Formula; Space group; Functional; Result
FrInBr3; P-3; r2SCAN+rVV10; "unit cell volume 803.6 Å³; number of atoms in the cell 20; volume per atom 40.18 Å³"
MgZnO2; P4/nmm; PET-OMAD-S (machine-learned potential); "volume of the conventional unit cell 76.40 Å³; number of formula units Z 2"
BaMgSbF; P4/nmm, no. 129; PET-MAD-S 1.6+D3(BJ) (machine-learned potential); "unit cell volume 203.3 Å³; number of formula units Z 2"
Mg2GaAl2; P2/m; DFT (PBEsol); unit cell volume (5 atoms) 92.60 Å³
SrRuIrO6; P312, no. 149; DFT (PBEsol); "cell volume V 123.2 Å³; number of atoms in the cell 9"
Tl3ErV2O8; P-3m1, no. 164; PET-OMat-S (machine-learned potential); "unit cell volume 248.3 Å³; number of formula units Z 1; volume per atom 17.73 Å³"
CaTbGaTe4; Pnma, no. 62; r2SCAN+rVV10; "cell volume (28 atoms) 979.2 Å³; volume per atom 34.97 Å³"
K2TlYCl6; P21/c, no. 14; r2SCAN+rVV10; "cell volume (Z = 2) 606.4 Å³; volume per atom 30.32 Å³"
PtRu3; Pm-3m, no. 221; DFT-LDA; "unit cell volume 53.87 Å³; number of atoms in the cell 4"
ordered Ba0.5Sr0.5ZrO3; Fm-3m, no. 225; WC; "cell volume V 577.3 Å³; number of atoms in the cell 40"
NaZnP; P-6m2, no. 187; PET-OMAD-S (machine-learned potential); "unit cell volume 60.88 Å³; number of atoms in the cell 3"
Pb4SbAsBr2; I-4m2, no. 119; DFT-LDA; "unit cell volume (16 atoms) 489.5 Å³; volume per atom 30.60 Å³"
BaAlSi; P-6m2, no. 187; MACE-MPA-0 (machine-learned potential); "cell volume (3 atoms) 81.95 Å³; volume per atom 27.32 Å³"
CrFeP2; Pmn21, no. 31; r2SCAN meta-GGA; "volume of the conventional unit cell 98.72 Å³; number of atoms in the cell 8"
MgZnSi; F-43m, no. 216; HSE06 hybrid DFT; unit-cell volume (Z = 4) 215.2 Å³
BaAu2SiTe4; I222, no. 23; r2SCAN+rVV10; unit cell volume (Z = 2) 518.9 Å³
Sb2Se2S; R-3m, no. 166; r2SCAN+rVV10; "cell volume V (hexagonal axes) 392.7 Å³; number of formula units Z 3"
ordered Si0.5Sn0.125Ge0.375; P-43m, no. 215; PET-OMAD-S (machine-learned potential); "volume of the unit cell 180.5 Å³; number of atoms in the cell 8; volume per atom 22.56 Å³"
h-BN; -; DFT-LDA; "cell volume 34.16 Å³; number of atoms in the cell 4; volume per atom 8.539 Å³"
CrMoF6; R-3, no. 148; DFT (PBE); "cell volume (hexagonal axes, Z = 3) 335.5 Å³; volume per atom 13.98 Å³"
MgLiTe2; Amm2, no. 38; r2SCAN meta-GGA; volume of the conventional unit cell (Z = 2) 226.0 Å³
TiAl3; Cmmm, no. 65; EAM (force field); volume of the conventional unit cell (8 atoms) 136.9 Å³
Li2BaCd2Ge2; R-3m, no. 166; r2SCAN meta-GGA; volume of the unit cell (hexagonal axes, Z = 3) 481.1 Å³
L12 Pt3Ag; -; LAK; "cell volume V (4 atoms) 66.59 Å³; volume per atom 16.65 Å³"